| Crystal | Space group | System | Theory | Remark | Surface ionization energy [eV] |
|---|---|---|---|---|---|
| Mg2AuGaSe4 | I-42m | (100) surface, 5.9 Å film | DFT-PBEsol | - | 5.9 |
| CdPb2I6 | P-31m | 2D sheet, 2 layers | HSE06+D3 | - | 6.8 |
| NaP15(1 -1 0) slab | P-1 | half a plane of Na termination above P, from the bulk band edges | hybrid DFT (HSE06) | - | 5.2 |
| Ga2BaB2O7(1 0 0) slab | Cmcm | half a plane of BaO termination above B, from the bulk band edges | DFT (r2SCAN) | - | 6.0 |
| WPdBaO6(0001) slab | P312 | half a plane of Ba termination above 3 O, from the bulk band edges | DFT (r2SCAN) | - | 3.8 |
| Ag2SrBaP2(0001) slab | P-3m1 | half a plane of Sr termination above AgP, from the bulk band edges | hybrid DFT (HSE06) | The ionisation energy lies outside the usual range, so it may be wrong | 1.2 |
| InSiTe3 | P-31m | (0001) surface | r²SCAN+rVV10 | - | 5.4 |
| Sn3(P2O7)2 | P21/c | (11-1) surface | DFT (r2SCAN) | - | 7.0 |